Calculated properties

When Si on N's site in C4H6AgN3 in I-42d (site 16e at 0.12 0.72 0.23) is calculated with r2SCAN+rVV10 with HSE06 band edges, the number of unpaired spins in charge state +1 is 0.00, the number of unpaired spins in charge state 0 is 1 and the number of unpaired spins in charge state -1 is 0.00.

When interstitial S in SrMg2S3 in P-3m1 is calculated with r2SCAN with HSE06 band edges, the number of unpaired spins in charge state +2 is 0.00, the number of unpaired spins in charge state +1 is 1 and the number of unpaired spins in charge state 0 is 0.00.

When oxygen-site carbon in Ba₃(VO)₂(PO₄)₄ in P-1 (site 2i at 0.05 0.48 0.13) is calculated with r2SCAN with HSE06 band edges (remark: further charges may be stable), the number of unpaired spins in charge state +3 is 1, the number of unpaired spins in charge state +2 is 0.00 and the number of unpaired spins in charge state +1 is 1.

When strontium-site lithium in SrZn₂O₃ in Immm is calculated with r2SCAN with HSE06 band edges (remark: further charges may be stable), the number of unpaired spins in charge state 0 is 1 and the number of unpaired spins in charge state -1 is 0.00.

When a missing phosphorus atom in LiBeP in P4/nmm is calculated with r2SCAN with HSE06 band edges, the number of unpaired spins in charge state +1 is 0.00 and the number of unpaired spins in charge state 0 is 1.

We ran r2SCAN with HSE06 band edges on a silver interstitial in AgMoO₂(PO₄) in P2₁/c and found that its number of unpaired spins in charge state +1 is 0.00 and its number of unpaired spins in charge state 0 is 1.

When antisite magnesium on the tin sublattice in Mg₂SnS₄ in Pnma is calculated with r2SCAN with HSE06 band edges (remark: further charges may be stable), the number of unpaired spins in charge state +3 is 1, the number of unpaired spins in charge state +2 is 0.00, the number of unpaired spins in charge state -1 is 1 and the number of unpaired spins in charge state -2 is 0.00.

We ran r2SCAN+rVV10 with HSE06 band edges on sulfur-site nitrogen in barium hexathiodiphosphate(IV) in P2₁/c (site 4e at 0.14 0.21 0.96) and found that its number of unpaired spins in charge state +1 is 0.00, its number of unpaired spins in charge state 0 is 1 and its number of unpaired spins in charge state -1 is 0.00.

When a missing ruthenium atom in RuPS in P2₁/c is calculated with r2SCAN with HSE06 band edges (remark: further charges may be stable), the number of unpaired spins in charge state +1 is 1, the number of unpaired spins in charge state 0 is 2, the number of unpaired spins in charge state -1 is 1 and the number of unpaired spins in charge state -2 is 0.00.

When a missing magnesium atom in ordered MgBr₀.₅Cl₁.₅ in R-3m (site 3a at 0 0 0) is calculated with r2SCAN+rVV10 with HSE06 band edges, the number of unpaired spins in charge state +1 is 1, the number of unpaired spins in charge state 0 is 0.00, the number of unpaired spins in charge state -1 is 1 and the number of unpaired spins in charge state -2 is 0.00.

When nickel-site manganese in Ca₄NiO₆ in R-3c is calculated with r2SCAN with HSE06 band edges (remark: further charges may be stable), the number of unpaired spins in charge state 0 is 3.

When a tellurium interstitial in wurtzite beryllium telluride is calculated with r2SCAN with HSE06 band edges, the number of unpaired spins in charge state +2 is 0.00, the number of unpaired spins in charge state +1 is 1, the number of unpaired spins in charge state 0 is 0.00 and the number of unpaired spins in charge state -2 is 0.00.